First-principles data

crystal, space group, system, theory, net moment change [Bohr magnetons]
La2Mo2O7, "Pnnm, No. 58", "neutral missing O atom, lattice site 2a (0 0 0), μ_O at the O-rich limit", r2SCAN+U, 2
ordered GeTe0.75Se0.25, "R3m, No. 160", "neutral missing Te atom, tellurium-rich environment", r2SCAN+rVV10, 0.0